DFT results

BaMgP$_2$O$_7$ in P2$_1$/c, No. 14, valence-band holes | HSE06 with spin–orbit coupling (remark: The holes are so heavy that they may hop rather than move in bands, which the calculation assumes) | Seebeck coefficient S at T = 900 K and doping concentration 1e+18 cm⁻³: 840 μV/K | Seebeck coefficient S at T = 900 K and doping concentration 1e+19 cm⁻³: 642 μV/K | Seebeck coefficient S at T = 900 K and doping concentration 1e+20 cm⁻³: 443 μV/K | Seebeck coefficient S at T = 900 K and doping concentration 1e+21 cm⁻³: 246 μV/K
CoGa4 in R-3m | DFT (r2SCAN) | ρλ product along the least favorable axis: 32.2 ×10⁻¹⁶ Ω m²
C$_{11}$H$_{18}$O$_4$ in P2$_1$, No. 4 | r2SCAN+rVV10 | C11: 11.7 GPa | C12: 9.0 GPa | C13: 8.4 GPa | C22: 24.3 GPa | C23: 13.2 GPa | C33: 22.2 GPa
ordered BaTe$_{0.25}$Se$_{0.75}$ in I4/mmm, No. 139 | r2SCAN+rVV10 | B$_0$: 38 GPa
ScIrGa2 in Cmcm, at 1.5 GPa | DFT (r2SCAN) | lowest zone-centre optic mode frequency (negative when imaginary): 67.55 cm⁻¹
NaCoPu$_2$N$_4$ (sodium cobalt plutonium nitride) in Cmcm, No. 63 | hybrid DFT (HSE06) | calculated E$_{gap}$: 0.27 eV
Y$_5$AsS$_4$ in Immm, No. 71 | DFT (r2SCAN) | 4d orbital population per Y atom (occupied states): 2.1 | 4s orbital population per As atom (occupied states): 1.5 | As 4s-band center vs. E$_F$ (occupied states): -11.63 eV | 4p orbital population per As atom (occupied states): 3.9 | As 4p-band center vs. E$_F$ (occupied states): -3.45 eV | 3p orbital population per S atom (occupied states): 4.7
Mo-Rh-Zn compound Mo$_2$Rh$_9$Zn in P4/mmm, No. 123 | DFT (r2SCAN) | B$_0$: 264 GPa
BaZrWO$_6$ (barium zirconium tungsten oxide) in P312, No. 149 | DFT (r2SCAN) | lowest zone-centre optic mode frequency (negative when imaginary): 41.11 cm⁻¹ | ε$_∞$ (isotropic average): 3.821 | isotropically averaged refractive index n(λ → ∞): 1.955 | Δn (n$_e$ − n$_o$): -0.251
Mg$_2$ZnS$_3$ (magnesium zinc sulfide) in Cc, No. 9 | DFT (r2SCAN) (remark: signs depend on the cell's orientation) | piezoelectric coefficient d$_{31}$: 2.1 pC/N | piezoelectric coefficient d$_{32}$: 2.2 pC/N | piezoelectric coefficient d$_{33}$: -4.2 pC/N | piezoelectric coefficient d$_{35}$: -0.4 pC/N
ScFeSi in I4/mmm | DFT (r2SCAN) | position of the reflectivity dip: 430 nm | reflectance at the local minimum of the reflection spectrum: 40 %
Ta-Mo-Ga-Sn compound Ta$_8$MoGa$_2$Sn in P4$_2$/mmc, No. 131, (1 1 2) slab | DFT (r2SCAN) | electron work function: 4.00 eV
Pd3Te2Se2 in C2/m | DFT (r2SCAN) | R(450 nm): 68 % | R(550 nm): 70 % | R(633 nm): 72 % | R(650 nm): 72 %
Li$_3$NbO$_4$ (lithium niobium oxide) in Pmn2$_1$, No. 31, at 600 kelvin | DFT (r2SCAN) | κ$_L$ along a in a single 100 nm grain: 4.4 W/(m·K) | lattice thermal conductivity κ$_L$ of an individual 100 nm crystallite along the b axis: 3.5 W/(m·K) | phonon thermal conductivity in the c direction inside one 100 nm grain: 5.7 W/(m·K)
CaAg$_3$Rh$_4$O$_{12}$ (calcium silver rhodium oxide) in Im$\bar{3}$, No. 204 | DFT (r2SCAN) | μ_0M_s: 0.050 T | spin polarization at the Fermi level: -73 %
Ca5Mg4In in P4/mmm | DFT (r2SCAN) | interband imaginary permittivity ε″ at 3 eV: 5.6 | interband imaginary permittivity ε″ at 5 eV: 2.2